First-principles data

Calculations on MgAl2Se4 [Ima2] (Ima2 order) with HSE06 yield a ΔE vs. P-42m order of 32.07 meV/atom.